optB86b-vdW run on Sr2PtLi in #160, with the lattice vectors of Sr2PtZn finished: mean density of states in a window of roughly ±0.2 eV centred on E_F = 0.647 states/eV per atom
LDA run on HfZrPd2 in #47, with the lattice vectors of HfZrAu2 finished: mean density of states in a window of roughly ±0.2 eV centred on E_F = 1.007 states/eV per atom, mean Fermi speed = 4.278 10⁵ m/s
GGA-PBEsol run on Ta2CoAg in #25, with the lattice vectors of Mo2CoAg finished: mean density of states in a window of roughly ±0.2 eV centred on E_F = 0.934 states/eV per atom, mean Fermi speed = 2.937 10⁵ m/s
PBEsol+SOC run on MgY2Ag in #225 finished: mean density of states in a window of roughly ±0.2 eV centred on E_F = 1.204 states/eV per atom, mean Fermi speed = 2.439 10⁵ m/s
r²SCAN run on LaAgIn2Al in #119 finished: mean density of states in a window of roughly ±0.2 eV centred on E_F = 0.259 states/eV per atom
r²SCAN run on YRhC2 in #38, -1% [010] uniaxial strain finished: mean density of states in a window of roughly ±0.2 eV centred on E_F = 0.180 states/eV per atom, energy relative to the unstrained structure = 0.892 meV per atom, uniaxial tensile stress (negative in compression) = -2.142 GPa
v2-sregTM run on Fe4CoGa5 in P4/mmm finished: mean density of states in a window of roughly ±0.2 eV centred on E_F = 0.962 states/eV per atom, spin polarisation of the electronic states near the Fermi level = -70.66 %, maximum site-projected spin moment = 0.789 Bohr magnetons
HSE06 run on Ni2CoIn3 in Cmmm, on the lattice of Ni2AuIn3 finished: mean density of states in a window of roughly ±0.2 eV centred on E_F = 0.331 states/eV per atom, spin polarisation of the electronic states near the Fermi level = -19.35 %, maximum site-projected spin moment = 1.923 Bohr magnetons
rMS-RPBEl run on Al3BN2P2 in P3m1 finished: mean density of states in a window of roughly ±0.2 eV centred on E_F = 0.039 states/eV per atom
r2SCAN+D3(BJ) run on Sc3GaO in #194 (remark: doubtful: the average over energy may be far from the value at the Fermi level itself, and can even change the other way) finished: mean density of states in a window of roughly ±0.2 eV centred on E_F = 0.980 states/eV per atom
LDA run on Ta2Nb7 in C2/m, at 6 GPa finished: mean density of states in a window of roughly ±0.2 eV centred on E_F = 1.409 states/eV per atom
AM05 run on Zr2Ir2Zn in P4/mbm finished: mean density of states in a window of roughly ±0.2 eV centred on E_F = 0.820 states/eV per atom
BLYP run on L21 Ni2CuSb, (110) slab, 4.2 Å slab finished: mean density of states in a window of roughly ±0.2 eV centred on E_F = 1.092 states/eV per atom
rVV10 run on BaPbAsCl in Pmm2, on the lattice of BaPbPCl finished: mean density of states in a window of roughly ±0.2 eV centred on E_F = 0.325 states/eV per atom
optB86b-vdW run on ZrAgGa2 in P4/mmm finished: mean density of states in a window of roughly ±0.2 eV centred on E_F = 0.362 states/eV per atom, mean Fermi speed = 6.222 10⁵ m/s
r²SCAN run on Ca2PdAu in Fm-3m, (110) surface, 12.5 Å film (remark: doubtful) finished: mean density of states in a window of roughly ±0.2 eV centred on E_F = 0.514 states/eV per atom
r2SCAN+D4 run on B3GaAs4 in #156, with the lattice vectors of B3GaP4 finished: mean density of states in a window of roughly ±0.2 eV centred on E_F = 0.102 states/eV per atom
MS0 run on Zr4RuCu in #65, biaxially strained by +1% in the (100) plane finished: mean density of states in a window of roughly ±0.2 eV centred on E_F = 0.618 states/eV per atom, energy relative to the unstrained structure = 2.003 meV per atom, average in-plane stress (σ_xx + σ_yy)/2 (tensile > 0) = 1.987 GPa
GGA-PBEsol run on MoNiAl2 in #225, biaxially strained by +3% in the (001) plane finished: mean density of states in a window of roughly ±0.2 eV centred on E_F = 0.910 states/eV per atom, mean Fermi speed = 3.442 10⁵ m/s, polarization-averaged intraband plasma energy = 5.258 eV, intraband plasma energy for polarisation parallel to the basal plane = 5.427 eV, c-axis Drude plasma frequency = 4.901 eV, ρ × λ (directional average) = 7.288 10⁻¹⁶ Ω m²
r²SCAN run on BaSr2Pd in #63, (001) slab, 10.4 Å slab finished: mean density of states in a window of roughly ±0.2 eV centred on E_F = 0.852 states/eV per atom
HISS run on MgYSn2 in #123 finished: mean density of states in a window of roughly ±0.2 eV centred on E_F = 0.444 states/eV per atom, mean Fermi speed = 7.227 10⁵ m/s, G_VRH = 24.32 GPa, VRH-averaged elastic modulus E = 64.43 GPa, elastic constant C11 = 77.13 GPa, elastic constant C12 = 53.08 GPa
LDA run on NiPd3InSb in #156 finished: mean density of states in a window of roughly ±0.2 eV centred on E_F = 0.587 states/eV per atom
MS0 run on Hf2PdSi2 in #71 finished: mean density of states in a window of roughly ±0.2 eV centred on E_F = 0.492 states/eV per atom
GGA-PBEsol run on AlZrZn2 in #38 finished: mean density of states in a window of roughly ±0.2 eV centred on E_F = 0.536 states/eV per atom, mean Fermi speed = 4.567 10⁵ m/s, polarization-averaged intraband plasma energy = 4.648 eV, ρ × λ (directional average) = 12.31 10⁻¹⁶ Ω m²